Calculated properties

Task: estimate the PET-OMat-S (machine-learned potential) result for GaAl3N4 (P-43m, cubic).
Answer: volume of the unit cell 87.39 Å³, number of formula units Z 1 and volume per atom 10.92 Å³

Task: estimate the PBE result for PbSiO4 (I-4, tetragonal).
Answer: conventional cell volume 229.0 Å³, number of formula units Z 2 and volume per atom 19.09 Å³

Task: estimate the MS1 result for RbK4AuSb2 (R-3m, rhombohedral).
Answer: cell volume (hexagonal axes) 924.4 Å³ and number of formula units Z 3

Task: estimate the r²SCAN+rVV10 result for Y2Au5P2 (P4/mmm, tetragonal).
Answer: unit cell volume 170.7 Å³ and number of atoms in the cell 9

Task: estimate the rev-vdW-DF2 result for IBr2Cl (Pmma).
Answer: volume of the conventional unit cell 260.3 Å³ and number of formula units Z 2

Q: What does PBE give for Rh3Te4 (C2/m)?
A: The volume of the unit cell (14 atoms) is 315.0 Å³.

Q: What does PBE give for AgCdInI6 (C2, monoclinic)?
A: The conventional cell volume (36 atoms) is 3019 Å³.

Task: estimate the PBEsol result for Mg3Lu4Ga (P4/mmm).
Answer: cell volume V (8 atoms) 189.0 Å³

Q: What does r2SCAN give for Ba2Bi2S7 (Imma, orthorhombic)?
A: The cell volume (Z = 4) is 1262 Å³.

Q: What does BEEF-vdW give for Pt2TeSSe2 (C2/m, monoclinic) (remark: doubtful: it relaxed to a cell whose proportions differ from the given one's by over 8%)?
A: The unit cell volume is 610.4 Å³ and the number of formula units Z is 4.

Task: estimate the r2SCAN result for L21 ScPd2In.
Answer: unit cell volume (16 atoms) 278.6 Å³

Task: estimate the HSE06 result for Na4CaCd3Zr2O10 (C2/m).
Answer: conventional cell volume (40 atoms) 510.0 Å³